DFT results

orthorhombic bismuth manganite | r2SCAN+U | Curie temperature (Tc): 246 K | T_MF: 347 K | Weiss temperature: 347 K | magnon energy bandwidth: 90 meV | magnon stiffness constant D: 113 meV Å² | exchange stiffness coefficient: 3.0 pJ/m [experimental value: BiMnO3 (monoclinic distorted perovskite): Curie-Weiss temperature 110 K (magnetic susceptibility); BiMnO3 (phase not stated): Curie temperature 110 K]
K₃PuSb₂Se₆ (C2/m) | r2SCAN+rVV10 | electric field gradient V_zz at Sb: -1.77 ×10²¹ V/m² | (V_xx − V_yy)/V_zz at the Sb site: 0.06 | unsigned quadrupole coupling constant (QCC) of Sb: 23.2 MHz | highest Sb NQR frequency: 6.96 MHz